Task: estimate the SevenNet-0 (machine-learned potential) result for Ge3Si2Sn in Imm2.
Answer: conventional cell volume 288.9 Å³, number of formula units Z 2 and volume per atom 24.07 Å³

Task: estimate the HSE06+D3 result for calcium monophosphide (CaP) in P-62m.
Answer: conventional cell volume 273.7 Å³, number of formula units Z 6 and volume per atom 22.81 Å³

Q: What does r2SCAN+rVV10 give for C6H16Cl2CuN8O2S2 in P21/c?
A: The conventional cell volume (74 atoms) is 758.5 Å³.

Q: What does DFT-PBEsol give for CN5Ta6 in P2/m?
A: The conventional cell volume is 126.7 Å³, the number of formula units Z is 1 and the volume per atom is 10.56 Å³.

Q: What does optB86b-vdW give for NbSeS2 in P21/m?
A: The conventional cell volume (8 atoms) is 153.1 Å³.

Q: What does HSE06+D3 give for Ti2GaN in P63/mmc?
A: The conventional cell volume (Z = 2) is 97.68 Å³.

Task: estimate the DFT-r2SCAN result for IrN2PtSr2 in Pmmm.
Answer: conventional cell volume (6 atoms) 112.1 Å³

Q: What does PBE+SOC give for Br6Cs2InY in Fm-3m?
A: The conventional cell volume is 1718 Å³ and the number of formula units Z is 4.

Task: estimate the r2SCAN+rVV10 result for Ag2Br9CeK3 in P-3m1.
Answer: conventional cell volume (Z = 1) 512.2 Å³ and volume per atom 34.15 Å³

Task: estimate the DFT-PBEsol result for Al3GaN2Sb2 in P3m1 (remark: doubtful: it relaxed to a cell whose proportions differ from the given one's by over 8%).
Answer: conventional cell volume (8 atoms) 137.3 Å³

Task: estimate the PET-OMat-S (machine-learned potential) result for ε-Ag3Sn in Pmmn.
Answer: conventional cell volume 155.7 Å³, number of formula units Z 2 and volume per atom 19.46 Å³

Task: estimate the r2SCAN+rVV10 result for GdH6Na3 in P21/c.
Answer: conventional cell volume (20 atoms) 295.6 Å³ and volume per atom 14.78 Å³

Q: What does DFT-r2SCAN give for InSn4Bi in C2/m?
A: The conventional cell volume (Z = 2) is 340.6 Å³.

Q: What does DFT-PBEsol give for wurtzite gallium(III) arsenide?
A: The conventional cell volume is 90.64 Å³ and the number of atoms in the cell is 4.

Task: estimate the DFT-PBE result for NZnZr3 in Cmcm.
Answer: conventional cell volume 344.2 Å³, number of atoms in the cell 20 and volume per atom 17.21 Å³

Q: What does DFT-r2SCAN give for BaIrTe3 in Pnma?
A: The conventional cell volume is 613.2 Å³ and the number of atoms in the cell is 20.

Task: estimate the DFT-PBEsol result for Rb2BaIrO4 in P-4m2.
Answer: conventional cell volume 147.3 Å³ and number of atoms in the cell 8

Q: What does DFT-r2SCAN give for C2Lu4SSe in P-6m2?
A: The conventional cell volume is 144.2 Å³, the number of formula units Z is 1 and the volume per atom is 18.02 Å³.

Q: What does rev-vdW-DF2 give for Rb3Cl2 in R-3m?
A: The conventional cell volume (hexagonal axes, Z = 3) is 672.3 Å³.

Q: What does DFT-PBEsol give for CdPd2Y3 in P4/mmm?
A: The conventional cell volume is 132.8 Å³ and the number of formula units Z is 1.

Q: What does DFT-PBE give for Li3N in P6/mmm?
A: The conventional cell volume is 45.39 Å³, the number of atoms in the cell is 4 and the volume per atom is 11.35 Å³.

Task: estimate the PET-OMat-S (machine-learned potential) result for Fe6NiPd in P4/mmm (remark: doubtful: it relaxed to a cell whose proportions differ from the given one's by over 8%).
Answer: conventional cell volume (Z = 1) 97.76 Å³

Task: estimate the DFT-PBEsol result for LuO3P in R-3c.
Answer: conventional cell volume (hexagonal axes) 381.4 Å³, number of atoms in the cell 30 and volume per atom 12.71 Å³

Task: estimate the MACE-MPA-0 (machine-learned potential) result for orthorhombic palladium monosilicide.
Answer: conventional cell volume (Z = 4) 117.7 Å³

Task: estimate the MACE-MPA-0 (machine-learned potential) result for Co3Si in Fm-3m.
Answer: conventional cell volume 173.4 Å³ and number of formula units Z 4

Q: What does r2SCAN+rVV10 give for AsCuGeTe in R3m?
A: The conventional cell volume (hexagonal axes) is 290.5 Å³ and the number of formula units Z is 3.

Q: What does DFT-PBEsol give for IrSc6SeTe in P-62c?
A: The conventional cell volume (18 atoms) is 368.0 Å³.

Task: estimate the r2SCAN+rVV10 result for Ag2AsSbTe4 in P2/m.
Answer: conventional cell volume 211.9 Å³ and number of atoms in the cell 8

Task: estimate the DFT-HSE06 result for D03 Fe3Ga.
Answer: conventional cell volume 206.7 Å³ and number of formula units Z 4

Task: estimate the DFT-r2SCAN result for SSe3Ti5 in Cm.
Answer: conventional cell volume 319.9 Å³, number of atoms in the cell 18 and volume per atom 17.77 Å³

Task: estimate the DFT-r2SCAN result for Lu6Th2V5Re3B32 in Pm.
Answer: conventional cell volume (Z = 1) 485.8 Å³ and volume per atom 10.12 Å³

Task: estimate the PET-MAD-S 1.6 (machine-learned potential) result for Ag3Nb5 in Cmm2.
Answer: conventional cell volume 285.0 Å³ and number of formula units Z 2